DFT results

Crystal	Space group	Case	Theory	r2SCAN-BTE orientationally averaged lattice thermal conductivity at 300 K in the isotopically pure limit [W/(m K)]	Γ$_{4ph}$/Γ$_{total}$ of heat-carrying phonons at 300 K (r2SCAN, BTE) [%]	r2SCAN BTE mean free path Λ$_{50}$ at 50% thermal conductivity accumulation at 300 K [nm]
CsIn(CO$_{3}$)$_{2}$	R-3c	temperature: 300	r²SCAN	1.37	29	10.0